Simulation summary

formula	symmetry	method	result
ClO4PSn2	Ama2, orthorhombic	r2SCAN	αh 3.59; hole polaron stabilization energy 135 meV; polaronic hole mass 1.6 m0; effective longitudinal optical phonon frequency 36 meV
S3Se2Sr6Te	C2/m, monoclinic	r2SCAN+rVV10 and r2SCAN	αh 2.18; hole polaron stabilization energy 66 meV; polaronic hole mass 1.0 m0; effective longitudinal optical phonon frequency 29 meV
Sr6BiAl(BO3)6	R-3	r2SCAN	αh 8.28; effective longitudinal optical phonon frequency 56 meV
As3BrHg2	C2/c, monoclinic	r2SCAN+rVV10 and r2SCAN	αh 1.07; hole polaron stabilization energy 12 meV; polaronic hole mass 0.91 m0; effective longitudinal optical phonon frequency 11 meV
As2O9Zr2	C2/m, monoclinic	r2SCAN	αh 6.17; effective longitudinal optical phonon frequency 74 meV
LaMg2H7	P41212	r2SCAN	αh 1.61; hole polaron stabilization energy 209 meV; effective longitudinal optical phonon frequency 127 meV
AgLaO7Ta2	I-4m2, tetragonal	r2SCAN	αh 9.08; effective longitudinal optical phonon frequency 58 meV
Ge2La6RuS14	P3, trigonal	r2SCAN	αh 8.04; effective longitudinal optical phonon frequency 28 meV
ordered Ga0.2Al0.8Sb	Imm2, orthorhombic	r2SCAN+rVV10 and r2SCAN	αh 0.119; hole polaron stabilization energy 4.4 meV; effective longitudinal optical phonon frequency 37 meV
Ba3Sb2O	Pbam	r2SCAN+rVV10 and r2SCAN	αh 1.50; hole polaron stabilization energy 34 meV; polaronic hole mass 1.0 m0; effective longitudinal optical phonon frequency 23 meV
O11Sn4Sr4	P1, triclinic	r2SCAN	αh 2.83; hole polaron stabilization energy 151 meV; polaronic hole mass 1.9 m0; effective longitudinal optical phonon frequency 51 meV
LiMoS2	P-1	r2SCAN	αh 1.52; hole polaron stabilization energy 67 meV; polaronic hole mass 7.3 m0; effective longitudinal optical phonon frequency 42 meV